| Compound | Symmetry | Theory | Result |
|---|---|---|---|
| Bi₂YSbTe₆ | R3m, #160 | r2SCAN+rVV10 | cell volume (hexagonal axes, 30 atoms) 1028 Å³; volume per atom 34.25 Å³ |
| VMoS₄ | Cm, #8 | r2SCAN+D3(BJ) | cell volume (12 atoms) 207.1 Å³ |
| BeNi₄As | P2₁/m, #11 | PBE | cell volume (12 atoms) 131.5 Å³ |
| TiSr₄Ba₂O₈ | I4/mmm, #139 | r2SCAN | cell volume (30 atoms) 542.3 Å³; volume per atom 18.08 Å³ |
| C₇H₆N₆O₂ | P1̄, #2 | r2SCAN+rVV10 | cell volume (42 atoms) 414.1 Å³ |
| Al₂Ga₂InP₅ | Cm, #8 | r2SCAN | cell volume 427.5 Å³; number of atoms in the cell 20; volume per atom 21.37 Å³ |
| HfS2 | C2/m | r2SCAN+D3(BJ) | cell volume 397.2 Å³; number of formula units Z 6 |
| B2 RuTi | - | PET-OMat-S (machine-learned potential) | cell volume (Z = 1) 29.24 Å³ |
| thallium tetrathiophosphate (Tl₃PS₄) | Pnma, #62 | HSEsol | cell volume 847.4 Å³; number of formula units Z 4 |
| CdHgZn2S4 | P3m1 | Stillinger-Weber (force field) | cell volume 177.9 Å³; number of formula units Z 1; volume per atom 22.24 Å³ |
| Al₃AgP₂Se₂ | P4̄m2, #115 | vdW-DF3-opt1 | cell volume 179.2 Å³; number of atoms in the cell 8 |
| Re2P | Pnma | rev-vdW-DF2 | cell volume 165.0 Å³; number of formula units Z 4; volume per atom 13.75 Å³ |
| ZnGeS₃ | R3c, #161 | PBE+D3(BJ) | cell volume (hexagonal axes) 542.6 Å³; number of formula units Z 6; volume per atom 18.09 Å³ |
| IrP₃O₉ | Cc, #9 | r2SCAN | cell volume 642.2 Å³; number of formula units Z 4 |
| Pd6Pt2Ag | Immm | PBEsol | cell volume 267.0 Å³; number of formula units Z 2; volume per atom 14.83 Å³ |
| Pb₂Pd₃S₂ | Cmcm, #63 | r2SCAN | cell volume (Z = 4) 588.0 Å³ |
| zirconium disulphide (ZrS₂) | P2₁/c, #14 | MACE-MPA-0 (machine-learned potential) | cell volume 245.9 Å³; number of formula units Z 4 |
| Co₂KCsBr₈ | P1̄, #2 | r2SCAN+U+rVV10 | cell volume 411.2 Å³; number of formula units Z 1; volume per atom 34.27 Å³ |
| Ga₂Pd₂HfLa | P3̄m1, #164 | vdW-DF2 | cell volume 131.3 Å³; number of formula units Z 1; volume per atom 21.89 Å³ |
| LaSc2Ga3 | P4/mmm | SG4 | cell volume (Z = 1) 122.7 Å³ |
| RhHfLiGe | F4̄3m, #216 | revPBE0 | cell volume 237.1 Å³; number of atoms in the cell 16 |
| Zn₂TeSe | I4̄2d, #122 | HSE06+D3 | cell volume 395.8 Å³; number of atoms in the cell 16; volume per atom 24.74 Å³ |
| SnGe2Se6 | C2/c | MACE-MPA-0+D3(BJ) (machine-learned potential) | cell volume (36 atoms) 974.5 Å³ |
| ZrSc₂O | Cmmm, #65 | r2SCAN | cell volume 141.0 Å³; number of formula units Z 2 |
| Ba₃SiGe₂O₉ | R3̄m, #166 | PBEsol | cell volume (hexagonal axes) 567.6 Å³; number of atoms in the cell 45 |
| Bi₂ZrHf₃As₂ | P3m1, #156 | PET-OMat-S (machine-learned potential) | cell volume (8 atoms) 183.7 Å³ |
| AlCaAsO | P6₃mc, #186 | r2SCAN | cell volume (8 atoms) 148.3 Å³ |
| AuK₃I | P2₁/m, #11 | r2SCAN+rVV10 | cell volume 406.7 Å³; number of formula units Z 2; volume per atom 40.67 Å³ |
| CrBeB₃O₇ | R3m, #160 | r2SCAN+U | cell volume (hexagonal axes, 36 atoms) 294.5 Å³ |
| NiO | P63/mmc | r2SCAN+U | cell volume (16 atoms) 146.7 Å³ |
| Pt₂PdRb₂S₄ | Fmmm, #69 | r2SCAN+rVV10 | cell volume 879.1 Å³; number of atoms in the cell 36 |
| BeRbF₃ | P2₁2₁2₁, #19 | r2SCAN | cell volume 323.4 Å³; number of atoms in the cell 20; volume per atom 16.17 Å³ |